Calculated properties

ideal beta-cristobalite GeO2 (Fd-3m); PBE; conventional cell volume (Z = 8) 511.2 Å³; volume per atom 21.30 Å³
intermetallic SrRh (P63/mmc, No. 194); r2SCAN; conventional cell volume 109.3 Å³; number of formula units Z 2
K2CuIn3Se6 (potassium copper indium selenide) (C2/c, No. 15); BLYP (remark: it relaxed far from the starting structure); conventional cell volume (96 atoms) 3156 Å³
Rb2ScRuO6 (Fm-3m); PBEsol; conventional cell volume 515.5 Å³; number of formula units Z 4; volume per atom 12.89 Å³
NiPt3GeSi3 (Pm, No. 6); r2SCAN; conventional cell volume (Z = 1) 117.4 Å³
Al2Ag2SSe3 (C2, No. 5); PET-OMAD-S (machine-learned potential); conventional cell volume 369.6 Å³; number of formula units Z 2; volume per atom 23.10 Å³
Sn2Si3C2Ge3 (Cm, No. 8); PET-OMat-S (machine-learned potential); conventional cell volume 382.4 Å³; number of formula units Z 2; volume per atom 19.12 Å³
Nb (Im-3m, No. 229); PBE; conventional cell volume (2 atoms) 36.55 Å³